Calculated properties

Compound	Space group	Case	Theory	Remark	Result
intermetallic Zr4PtCu	I422	neutral V_Cu, Cu-rich limit	DFT-r2SCAN	-	formation energy 1.34 eV
intermetallic Ca2Rh2InSn3	Cm	-	DFT-r2SCAN	-	mean Ca Bader volume 14.2 Å3; mean Rh Bader volume 23.6 Å3; mean In Bader volume 24.3 Å3; mean Sn Bader volume 26.0 Å3
CaCu2P2	I4/mmm	-	r²SCAN + spin-orbit coupling	The undoped crystal's own electrons and holes change the coefficient by 10 μV/K or more up to 10²¹ per cm³ at 300 K, up to 10²¹ at 600 K and up to 10²¹ at 900 K, and the second set's often at heavier doping and lower temperature too. Those values, of which some even have their sign reversed, hang on the overlap, and on giving electrons and holes the same relaxation time. r2SCAN can close a real gap	intrinsic σ/τ along the a axis at 300 K 160 ×10¹⁸ per Ω m s; intrinsic σ/τ along the a axis at 600 K 160 ×10¹⁸ per Ω m s; intrinsic σ/τ along the a axis at 900 K 170 ×10¹⁸ per Ω m s; σc/τ (undoped, 300 K) 170 ×10¹⁸ per Ω m s; σc/τ (undoped, 600 K) 190 ×10¹⁸ per Ω m s; σc/τ (undoped, 900 K) 210 ×10¹⁸ per Ω m s
lanthanum palladium fluoride LaPd2F8	C2/m	-	DFT-r2SCAN	-	average partial charge on lanthanum by Bader partitioning 2.43 e; average partial charge on palladium by Bader partitioning 1.39 e; average partial charge on fluorine by Bader partitioning -0.65 e
Al3 Ca3 Co1 Cu2 Sr3	Cm	at 0.5 gigapascals	PET-OMat-S (machine-learned potential)	-	cell volume per atom 30.1 Å^3/atom
Hf2 N2 O3 Ti1	Amm2	neutral Hf_Ti, relative to the pure elements, supercell of 48 atoms	r²SCAN+rVV10	-	formation energy -1.07 eV
Bi2 Pb2 Po2 S3	P-3m1	-	r²SCAN+rVV10	-	theoretical minimum direct band gap 0.451 eV
SrHfF6	P21/c	electrons	r²SCAN + spin-orbit coupling	-	S at carrier concentration 1e+18 cm⁻³ and T = 900 K -839 μV/K; S at carrier concentration 1e+19 cm⁻³ and T = 900 K -641 μV/K; S at carrier concentration 1e+20 cm⁻³ and T = 900 K -444 μV/K; S at carrier concentration 1e+21 cm⁻³ and T = 900 K -258 μV/K
K2IrCl5·H2O	Pnma	-	DFT-r2SCAN	-	square root of the a-axis mean-square displacement of K at 298 K 0.197 Å; b-axis RMS displacement of K at 298 K 0.170 Å; u_rms,∥c(K, 298 K) 0.191 Å; square root of the a-axis mean-square displacement of Ir at 298 K 0.115 Å; b-axis RMS displacement of Ir at 298 K 0.124 Å; u_rms,∥c(Ir, 298 K) 0.124 Å
Y7ScO12	C2/c	(110) surface, ending in YO3 over Y2O3, from the bulk band edges	DFT-r2SCAN	-	surface EA 0.52 eV
ScTi5Pd6	Immm	-	DFT-r2SCAN	-	ħω_p 3.35 eV; root mean square (RMS) electron velocity on the Fermi surface 2.88 ×10⁵ m/s; figure of merit ρ0λ 14.6 ×10⁻¹⁶ Ω m²; ωp,min 3.12 eV; maximum plasma frequency 3.49 eV; figure of merit ρλ along the optimal transport axis 12.5 ×10⁻¹⁶ Ω m²
AlGaAs2(100) [P-4m2] [zincblende (110)] covered by barium zincate (01-12) [P3_121]	-	-	r²SCAN+rVV10	-	W_sep 2.03 J m-2; minimum interfacial distance 1.77 Å; dipole-induced potential shift at the interface -1.05 eV
O2 P1	I4_1/amd	-	DFT-r2SCAN	-	DOS within ~0.2 eV of EF 0.265 states/eV per atom
NaLu2F7	R-3m	-	DFT-r2SCAN	-	incompressibility 70 GPa
Ca3Pd3Ga8	C2/m	-	DFT-r2SCAN	-	ρ × λ (worst axis) 43.5 ×10⁻¹⁶ Ω m²
(10-11) shandite Ni3Sn2S2 surface	-	top layer half a plane of NiSn, then S	DFT-r2SCAN	-	E_surf 0.80 J m-2
Pd5Ag7	C2/m	-	DFT-r2SCAN	-	N(EF) 0.29 per eV per atom
BaV2O6	C222	(110) surface	DFT-r2SCAN	perhaps lowered by a distortion	E_surf 0.61 J m-2
strontium indium nitride SrIn2N2	P6_3/mmc	-	DFT-r2SCAN	-	avg. on-site spring constant k of Sr 129 N/m; avg. on-site spring constant k of In 157 N/m; avg. on-site spring constant k of N 146 N/m
intermetallic TaMoCo	Ima2	-	DFT-r2SCAN	-	ρ × λ (worst axis) 12.2 ×10⁻¹⁶ Ω m²
intermetallic Hf2Ti4In3	C2/m	-	DFT-r2SCAN	-	ħω_p 1.68 eV; root mean square (RMS) electron velocity on the Fermi surface 2.19 ×10⁵ m/s; figure of merit ρ0λ 42.4 ×10⁻¹⁶ Ω m²; ωp,min 1.35 eV; maximum plasma frequency 2.02 eV; figure of merit ρλ along the optimal transport axis 33.0 ×10⁻¹⁶ Ω m²
barium calcium magnesium phosphide BaCaMgP2	Cmc2_1	-	r²SCAN+rVV10	-	size of the Ca NMR quadrupolar coupling CQ 1.90 MHz; highest zero-field quadrupole resonance frequency of the Ca nuclei 0.403 MHz; Mg-site Vzz 0.95 ×10²¹ V/m²; quadrupole asymmetry parameter for magnesium 0.93; size of the Mg NMR quadrupolar coupling CQ 4.55 MHz; highest zero-field quadrupole resonance frequency of the Mg nuclei 1.22 MHz
gallium aluminum arsenide GaAl4As5	Imm2	-	DFT-PBEsol	-	incompressibility 72 GPa
barium lanthanum copper oxide BaLaCuO4	I4mm	-	GW (G₀W₀@r²SCAN)	-	QP renormalization factor Z_VBM 0.68; QP weight at the CBM 0.63
yttrium zinc sulfide Y2ZnS4	Pnma	Zr_Y, Wyckoff position 4a (0, 0, 0)	r²SCAN with HSE06 band edges	-	300 K emission peak width (FWHM) for capture of a VBM hole by the 0 charge state 0.37 eV
Si2Se3S	C2	-	DFT-PBEsol	-	aggregate compressional wave velocity VP 3.509 km s⁻¹; transverse sound velocity vt of the polycrystalline aggregate 2.102 km s⁻¹; θD from elastic constants 238.3 K
MnPd4Au	Cmmm	-	DFT-r2SCAN	-	density of states at the Fermi level with spin-orbit coupling 0.61 per eV per atom
lead nickel fluoride PbNiF6	R-3	-	r²SCAN+U shifted to the HSE06 gap	-	long-wavelength refractive index 1.66; electronic contribution to the dielectric constant 2.75; n at 589 nm 1.70; zero-frequency electronic birefringence Δn(0) 0.013; double refraction for 589 nm light 0.017; Abbe number 20
Ag1 Cl6 I1 Tl2	C2/m	-	r²SCAN+rVV10	-	electron effective mass for density of states calculations 1.4 m0; effective density of states at the conduction band edge at 300 K 4.2e+19 per cm³; energy separation to the next conduction band 0.29 eV; hole effective mass mp* 0.41 m0; hole density-of-states effective mass 0.84 m0; effective DOS Nv (T = 300 K) 1.9e+19 per cm³
Ba2 Na2 O2 S4 U1	P-1	F_O	r²SCAN with HSE06 band edges	-	number of singly occupied orbitals in the +1 charge state 0.00; number of singly occupied orbitals in the 0 charge state 1
monolayer GeS on W(111)	-	-	r²SCAN+rVV10	the sheet didn't stay whole	unrelaxed W_sep 4.560 J m-2; equilibrium interlayer distance deq 1.388 Å; contact work function 4.239 eV; shift of the vacuum level caused by the 2D overlayer 0.248 eV
Se1 Sr4 Te3	Cmmm	-	CAM-B3LYP	-	incompressibility 37 GPa